CoRb3F6 in Immm was studied in r²SCAN+U, where its volume of the unit cell equals 370.2 Å³ and its number of formula units Z equals 2.